Computed values

compound; space group; case; method; remark; result
Sr2GeN2; #135; -; r2SCAN; without LO-TO splitting; top optical phonon 657 cm-1
La2IrSn; #63; -; r2SCAN; -; "permittivity at 633 nm (ε1) 2.3; permittivity at 633 nm (ε2) 13"
3C-SiC; F-43m; Al on Si's site next to a vacancy of Si; r2SCAN; "Al_Si–v_Si can rearrange into a lower defect; v_Si can rearrange into a lower defect"; binding energy (positive if they attract) (Al_Si(-1) + v_Si(-1) → Al_Si–v_Si(-2)) -0.53 eV
Ba2TiAs2; Ibam; -; HSE06; -; sizes of the largest moments within atomic spheres (Ti) 0.38 μB
non-crystalline As0.4S0.35Te0.25; -; -; r2SCAN+rVV10; a learned potential made the glass; density 4.17 g/cm³
2H-MoS2; P63/mmc; Fe on Mo's site, in the growth that favours it most; r2SCAN+rVV10 with HSE06 band edges; -; formation energy with Fermi level in mid gap 2.29 eV
RbAs; #19; -; r2SCAN+rVV10 and r2SCAN; -; "strongest Raman line 87 cm-1; strongest Raman line percent of area 16; strongest Raman line efficiency 360 ×10⁻⁹ per cm per sr; total Raman efficiency 2300 ×10⁻⁹ per cm per sr; mean electronic permittivity 6.43"
Be3SiP2Se2; P-4m2; -; HSE06; -; calculated band gap 2.08 eV